First-principles data

HSE run on Mo3NaCs2F12 (R-3m) finished: calculated minimum direct band gap = 3.92 eV
r2SCAN+rVV10 run on Tl3GeTe3 (P-1) finished: per-atom electron population of the occupied Te(5s) states = 1.7, barycentre of the filled part of the Te 5s band referenced to the valence band edge Ev = -10.64 eV, per-atom electron population of the occupied Te(5p) states = 4.2, barycentre of the filled part of the Te 5p band referenced to the valence band edge Ev = -2.05 eV
r²SCAN run on Ba2RhPtGa (P4/nmm) finished: per-atom electron population of the occupied Ba(5p) states = 6.0, barium 5p band centre (filled states only, Fermi level at zero) = -13.68 eV, per-atom electron population of the occupied Rh(4d) states = 8.5, rhodium 4d band centre (filled states only, Fermi level at zero) = -2.28 eV, per-atom electron population of the occupied Pt(5d) states = 9.6, platinum 5d band centre (filled states only, Fermi level at zero) = -2.52 eV
HSE run on Bi4Sc2Ba3 (C2/m) finished: calculated minimum direct band gap = 0.90 eV, calculated band gap in the presence of spin-orbit coupling = 0.42 eV, calculated spin-orbit-corrected direct band-gap energy = 0.78 eV
r2SCAN+rVV10 run on film of PbFCl-type CaHBr(001) on perovskite LaRhO3(001) finished: work of interfacial separation = 0.45 J/m², shortest interfacial contact distance = 2.59 Å, interface dipole potential step ΔV = 0.75 eV
r2SCAN+U run on Pu2Rb3Br8 (C2/m) finished: V/N = 44 Å^3/atom
DFT-LDA run on RuHfI6 (P-31m) finished: ΔHf = -1.0 eV atom⁻¹
r²SCAN run on GaCr (R-3m) finished: shear modulus = 58.4 GPa, Young's modulus = 144 GPa, Poisson ratio (ν) = 0.23, crystallographic density Dx = 6.78 g cm⁻³, bulk modulus of elasticity = 89.1 GPa, universal anisotropy = 0.18
r2SCAN with HSE06 band edges run on CuHg2AlS4 (I-4), N on S's site finished: number of unpaired spins in charge state +2 = 1, number of unpaired spins in charge state +1 = 0.00, number of unpaired spins in charge state -1 = 0.00
r2SCAN+rVV10 run on Na3LaSc2Se6 (C2/m) finished: hole effective mass along the a axis = 0.56 m₀, hole eff. mass (b direction) = 0.62 m₀, effective hole mass along the ab-plane normal = 3.4 m₀
r2SCAN+rVV10 run on MgBa3Te2S3 (10-10) surface (P6_3/mcm) finished: work function φ = 4.0 eV
r²SCAN run on Sn2MgLa6S14 (P3) finished: average Bader charge of La = 1.96 e, average Bader charge of Mg = 1.69 e, average Bader charge of Sn = 1.60 e, average Bader charge of S = -1.19 e
r2SCAN+rVV10 run on I4/mmm NbPd3(001) on Fd-3m ZnGa2O4(100) finished: shortest interfacial contact distance = 1.85 Å
r²SCAN run on Zn2Rh3Hf2 (C2/m) finished: density of electronic states at εF = 0.37 per eV per atom
r2SCAN+rVV10 with dielectric-dependent hybrid r2SCAN band edges run on I-42d ZnSnP2(110) on F-43m InP(110) (remark: not checked against measurements) finished: valence band offset ΔEv (positive if lower in the substrate) = 0.10 eV, conduction band offset ΔEc (positive if lower in the substrate) = 0.34 eV
r2SCAN+rVV10 run on Na2SrI4 (Imma) finished: calculated band gap = 4.4 eV
r2SCAN+rVV10 run on La4As3 (R-3m) finished: layer thickness between outermost atomic planes = 10.46 Å, stacking period per layer in the parent crystal = 13.89 Å, shortest interlayer contact distance d_min = 4.24 Å
PBEsol, at the ground state's structure run on GdBS3 (Pna2_1) finished: estimated EC − E_5d(Ce³⁺) = 0.29 eV
r2SCAN+SOC run on Sc6Bi2SbSe3 (C2/m) finished: DOS near EF (about ±0.4 eV) = 0.503 states/eV per atom
r²SCAN run on AlGaTe3 (Cc) finished: aa component of the lattice thermal conductivity tensor at 300 K (BTE with r2SCAN force constants) = 4.28 W/m·K, κL along b at 300 K (r2SCAN, phonon BTE) = 3.28 W/m·K, lattice thermal conductivity κL in the c direction at 300 K from the phonon BTE with the r2SCAN functional = 4.95 W/m·K, κ-weighted median phonon MFP (r2SCAN, BTE, 300 K) = 98.0 nm, mean κ_lat at 300 K with no phonon–isotope scattering (r2SCAN phonon BTE) = 4.21 W/m·K, four-phonon scattering fraction for heat-carrying modes at 300 K from the Boltzmann transport equation with r2SCAN = 9.9 %
r²SCAN run on DyRu2P2 (I4/mmm) finished: ΔHf = -1.1 eV atom⁻¹
r2SCAN with HSE06 band edges run on TaRhSr2O6 (I4/m), V(Ta) defect, under the most favorable growth conditions for the defect (remark: further charges may be stable) finished: defect formation energy E^f for a mid-gap Fermi level = 1.91 eV
r²SCAN run on ordered BeGeAs1.5P0.5 (C2), for T = 600 K finished: phonon thermal conductivity (κph) = 18 W/m·K, isotopically pure lattice thermal conductivity = 19 W/m·K, lattice thermal conductivity at a grain size of 100 nm = 8.1 W/m·K, lattice thermal diffusivity = 9.0 mm²/s, volumetric heat capacity at constant volume = 2.06 MJ/(m³ K), heat-capacity-weighted anharmonic linewidth-to-frequency ratio in percent = 0.85
r²SCAN run on BaIr3Sn2 (P6/mmm) finished: per-atom electron population of the occupied Sn(5p) states = 2.8, tin 5p band centre (filled states only, Fermi level at zero) = -3.93 eV